half-Heusler TaRuSb
functional: r2SCAN meta-GGA
remark: without LO-TO splitting
ω_max(Γ): 233 cm⁻¹

zircon-type ThGeO4
functional: r2SCAN meta-GGA
remark: without LO-TO splitting
ω_max(Γ): 827 cm⁻¹

CdPb3Sn2S6 in Pm
functional: DFT (PBEsol)
remark: without LO-TO splitting
ω_max(Γ): 245 cm⁻¹

C3Ge2Si in Imm2
functional: GFN1-xTB (tight binding)
remark: without LO-TO splitting
ω_max(Γ): 892 cm⁻¹